Computed values

formula  space group  case  theory  remark  dissociative chemisorption energy of CO2 with fragments on neighbouring sites at the RPBE level [eV]
TiV3  P4/nmm  (001) face  RPBE  on (001), next to Ti and V  -5.14